We ran DFT-LDA on Pb<sub>2</sub>CdS<sub>2</sub>Se (space group Immm) (remark: doubtful: it includes the strain energy of another functional's geometry) and found that its energy relative to the Imm2 order is 2.131 meV/atom.